Computed values

With r2SCAN+rVV10, we obtain for amorphous Si₀.₆₄Mg₀.₃₆O₀.₄₆N₀.₇₉ (remark: a learned potential made the glass) a mean Born charge (Mg) of 2.08 e, a mean Born charge (N) of -2.31 e, a mean Born charge (O) of -1.96 e and a mean Born charge (Si) of 3.07 e.